With r2SCAN meta-GGA, we obtain for BaSrPb6 [R3m] a unit cell volume (hexagonal axes) of 799.4 Å³, a number of formula units Z of 3 and a volume per atom of 33.31 Å³.
Calculations on Mg2PCl [P3m1] with PET-MAD-S 1.6 (machine-learned potential) yield a unit cell volume (4 atoms) of 85.94 Å³.
Calculations on Cu3Ga [Fm-3m] with r²SCAN-L yield a unit cell volume (Z = 4) of 198.9 Å³.
Calculations on Cu2CdSiSe4 [Ama2] with MACE-MPA-0 (machine-learned potential) yield a unit cell volume of 756.7 Å³ and a number of formula units Z of 4.
Calculations on InGaAlAs3 [P3m1] with GGA-PBEsol yield a unit cell volume (6 atoms) of 147.3 Å³.
Calculations on BaPb(OH)4 [P2] with r²SCAN+rVV10 yield a unit cell volume of 130.1 Å³ and a number of formula units Z of 1.
With PET-OMAD-S (machine-learned potential), we obtain for Ru3WO8 [Immm] a unit cell volume (24 atoms) of 255.0 Å³ and a volume per atom of 10.63 Å³.
With HSE06 hybrid DFT, we obtain for LuIrTeO6 [P312] a unit cell volume of 110.6 Å³, a number of atoms in the cell of 9 and a volume per atom of 12.29 Å³.
Calculations on MgAl2Se4 [I-4] with HSE06 hybrid DFT yield a unit cell volume (14 atoms) of 359.1 Å³.
With mBEEF, we obtain for HgIn2Te4 [P-42m] a unit cell volume of 258.1 Å³, a number of formula units Z of 1 and a volume per atom of 36.87 Å³.
With r2SCAN meta-GGA, we obtain for Ho2Fe3Si5 [P4/mnc] a unit cell volume (40 atoms) of 577.2 Å³.
Calculations on MnCo2 [Fd-3m] with r2SCAN meta-GGA yield a unit cell volume (Z = 8) of 293.9 Å³ and a volume per atom of 12.25 Å³.
Calculations on omega-Nb [P6/mmm] with HSE06 hybrid DFT yield a unit cell volume (3 atoms) of 54.56 Å³.
Calculations on MnPO4 [Pnma] with r²SCAN+U yield a unit cell volume of 264.5 Å³ and a number of atoms in the cell of 24.
Calculations on Rb2CuAuO4 [Amm2] with GGA-PBEsol (remark: doubtful: it relaxed to a cell whose proportions differ from the given one's by over 8%) yield a unit cell volume of 327.6 Å³, a number of atoms in the cell of 16 and a volume per atom of 20.47 Å³.
Calculations on Cs4Na4Tl4BiSb3 [R3m] with HSE06 hybrid DFT yield a unit cell volume (hexagonal axes, 48 atoms) of 1960 Å³ and a volume per atom of 40.83 Å³.